DFT results

| formula | symmetry | functional | remark | result |
|---|---|---|---|---|
| NiOBr | Pmmn, orthorhombic | DFT (LDA) | doubtful | volume of the conventional unit cell (Z = 2) 89.67 Å³ |
| CuKCsBrCl6 | I-4m2, tetragonal | DFT (PBEsol) | - | volume of the conventional unit cell 566.5 Å³; number of atoms in the cell 20 |